Simulation summary

Compound; Space group; Method; Result
ytterbium osmium boride (Yb₂OsB₆); Pbam; r²SCAN; "energy above the ground-state hull 0.0 meV atom⁻¹; atomization energy per atom 6.11 eV atom⁻¹; DOS(EF) 0.78 per eV per atom; band value of the electronic specific heat coefficient 16.47 mJ/(mol K²); density 10.71 g/cc; heat of formation with spin-orbit effects included -0.653 eV atom⁻¹"
Ni7IrPt4; P-3m1; r²SCAN; "energy above the ground-state hull 62 meV atom⁻¹; atomization energy per atom 5.24 eV atom⁻¹; DOS(EF) 0.74 per eV per atom; band value of the electronic specific heat coefficient 20.9 mJ/(mol K²); density 14.9 g/cc; heat of formation with spin-orbit effects included -0.034 eV atom⁻¹"
Pd6SnBi; P4/mmm; r²SCAN; "energy above the ground-state hull 10 meV atom⁻¹; atomization energy per atom 4.13 eV atom⁻¹; DOS(EF) 0.38 per eV per atom; band value of the electronic specific heat coefficient 7.20 mJ/(mol K²); density 12.05 g/cc; heat of formation with spin-orbit effects included -0.330 eV atom⁻¹"
Ca-Mg-Ag compound CaMgAg₄; C2/m; r²SCAN; "energy above the ground-state hull 77 meV atom⁻¹; atomization energy per atom 2.69 eV atom⁻¹; DOS(EF) 0.36 per eV per atom; band value of the electronic specific heat coefficient 5.04 mJ/(mol K²); density 6.89 g/cc"
Sr-In-Bi compound Sr₄InBi₈; Pmm2; r2SCAN+rVV10; "energy above the ground-state hull 77 meV atom⁻¹; atomization energy per atom 2.97 eV atom⁻¹; DOS(EF) 0.33 per eV per atom; band value of the electronic specific heat coefficient 10.0 mJ/(mol K²); density 8.10 g/cc; heat of formation with spin-orbit effects included -0.608 eV atom⁻¹"
Cu-Zn compound Cu₂Zn₃; Imma; r²SCAN; "energy above the ground-state hull 70 meV atom⁻¹; atomization energy per atom 2.49 eV atom⁻¹; DOS(EF) 0.24 per eV per atom; band value of the electronic specific heat coefficient 2.80 mJ/(mol K²); density 7.88 g/cc"
InVF2; R-3m; r2SCAN+U+rVV10; "energy above the ground-state hull 211 meV atom⁻¹; DOS(EF) 0.16 per eV per atom; band value of the electronic specific heat coefficient 1.56 mJ/(mol K²); density 4.59 g/cc"
lithium bismuth tungsten oxide (Li₂BiWO₆); R3; r²SCAN; "energy above the ground-state hull 96 meV atom⁻¹; atomization energy per atom 4.98 eV atom⁻¹; DOS(EF) 0.22 per eV per atom; band value of the electronic specific heat coefficient 5.2 mJ/(mol K²); density 7.41 g/cc; heat of formation with spin-orbit effects included -1.877 eV atom⁻¹"